Simulation summary

r2SCAN shifted to the HSE06 gap gives KLi₆RuO₆ (R3̄m, no. 166) an onset of direct absorption at 1 per μm of 3.30 eV, a calculated onset above band gap of 0.04 eV, an onset of direct absorption at 10 per μm of 3.33 eV, a direct absorption at 589 nm of 0.00 per μm and an efficiency of an ideal solar cell 0.5 μm thick by direct absorption of 1.3 %.

r2SCAN+U gives Na₃Ni₂FeO₆ (C2/m, no. 12) a Curie Weiss temperature of -17 K.

r²SCAN gives BaCaZr₂O₆ (Imm2, no. 44) a hole mass (along a) of 2.0 m_e, a hole mass (along c) of 2.2 m_e and a hole mass (along b) of 4.3 m_e.

HSE gives rutile SnO2 (P42/mnm) a density of 6.942 g/cm³, a mean distance to the nearest neighbour of 2.059 Å, a lattice constant a of 4.755 Å, a lattice constant c of 3.189 Å and a shortest distance from Sn to another atom of 2.059 Å. Experiment gives it a density of 6.95 g/cm³ (298 K) and a = 4.737, c = 3.186 Å (rutile, low temperature).

r²SCAN gives Sc₅SeS₄ (R3̄m, no. 166) an electrons per atom (filled shells, Sc 3d) of 2.0, a band centre from the Fermi level (filled shells, Sc 3d) of -3.56 eV, an electrons per atom (filled shells, Se 4p) of 4.8, a band centre from the Fermi level (filled shells, Se 4p) of -5.04 eV, an electrons per atom (filled shells, S 3p) of 4.8 and a band centre from the Fermi level (filled shells, S 3p) of -5.72 eV.

r2SCAN+rVV10 predicts that YB (Cmcm) has a percent change of axes for 1 percent of volume (a) of 0.28, a percent change of axes for 1 percent of volume (b) of 0.50 and a percent change of axes for 1 percent of volume (c) of 0.22.

r²SCAN predicts that Sr₄IrO₆ (R3̄c, no. 167) has an effective density of valence states at 300 K of 9.9e+19 per cm³, a distance to the next valence band of its spin of 0.00 eV and a distance to the valence top of the other spin of 0.22 eV.

r2SCAN+rVV10 gives Fd-3m C(110) on Pnma LaYO3(001) a shortest distance across of 1.35 Å.

TPSS predicts that α-LiBi has a density of states within about 0.2 eV of the Fermi level of 0.322 states/eV per atom and a mean Fermi velocity of 13.65 10⁵ m/s.

GGA-PBEsol predicts that Cu₃FeSe₂S₂ (Cmm2, no. 35) (1 + 1 superlattice) has an elastic Debye temperature of 247.7 K.

r²SCAN predicts that AgMoTeO6 (P-31c) has a calculated least direct gap of 0.58 eV and a calculated band gap with spin-orbit coupling of 0.46 eV.

r2SCAN+rVV10 gives NaAu₃ZrSe₄ (P4̄3m, no. 215) a formation energy of -0.64 eV/atom.

HSE06+SOC predicts that electron carriers in vysotskite (PdS) (P4₂/m, no. 84) has a highest power factor over relaxation time (300 K) of 2.9 ×10¹⁰ W/(m K² s), a highest power factor over relaxation time (600 K) of 7.9 ×10¹⁰ W/(m K² s) and a highest power factor over relaxation time (900 K) of 19 ×10¹⁰ W/(m K² s).

r²SCAN predicts that ScTaSbO₆ (P4₂nm, no. 102) has an electrons per atom (filled shells, Sb 5p) of 1.1, a band centre from the Fermi level (filled shells, Sb 5p) of -7.31 eV, an electrons per atom (filled shells, O 2p) of 5.0 and a band centre from the Fermi level (filled shells, O 2p) of -5.27 eV.

r²SCAN gives BaAu₆Si₂ (P4/mmm, no. 123) an absorption of a small sphere in water (400 to 700 nm) of 19 μm²/μm³ and an absorption of a small sphere in water (700 to 1350 nm) of 10 μm²/μm³.

r2SCAN+U predicts that MnCrO₃ (P1̄, no. 2) has an electron mass (at 13° from c) of 2.6 m_e, an electron mass (at 15° from [110]) of 4.4 m_e and an electron mass (at 15° from [1−10]) of 12 m_e.

r²SCAN gives Fe7Ni (I4/mmm) a volume of 11.6 Å³/atom.

rev-vdW-DF2+U gives a gadolinium-for-titanium substitution (Gd_{Ti}) in Ti₃Sn (Pm3̄m, no. 221) (1 in 24) a density of states within about 0.4 eV of the Fermi level of 1.432 states/eV per atom, a spin polarisation near the Fermi level of 0.67 %, a net spin moment of the cell of 6.999 μB and a largest spin moment on one atom of 6.995 μB.

r2SCAN+rVV10 predicts that AgSb₄ (P2₁/c, no. 14) has a reflectance (450 nm) of 51 %, a reflectance (550 nm) of 51 %, a reflectance (633 nm) of 49 % and a reflectance (650 nm) of 49 %.

r2SCAN with HSE06 band edges gives a lutetium interstitial (Luᵢ) in fergusonite LuTaO₄ (C2/c, no. 15) a unpaired electrons (charge -3) of 0.00.

r2SCAN+rVV10 gives Im-3m Ta(100) on Fm-3m BaTe(100) (remark: this method failed a lab check: work of separation) a work of separation of 0.997 J/m².

r2SCAN+rVV10 predicts that Ag₃AsS₄ (110)/monoclinic HfO₂ (101̄) has a work of separation of 0.61 J/m², a shortest distance across of 2.18 Å and an interface dipole of 0.05 eV.

r2SCAN+rVV10 predicts that CsCeZnTe₃ (Cmcm, no. 63) has a largest spin moment within a sphere of 1.05 μB.

r²SCAN predicts that MnP-type RhGe has a phonon energy below which half of the resistivity at 77 K lies of 8.9 meV.